Calculated properties

DFT-r2SCAN predicts that Sc2Pd2Pb (P4/mbm) (+3% biaxial strain in the (110) plane, other dimensions held) has a mean nearest-neighbour distance of 2.864 Å, a minimum distance from Pb to its nearest neighbors of 3.036 Å and a distance from lead to the furthest atom in its first coordination sphere of 3.420 Å.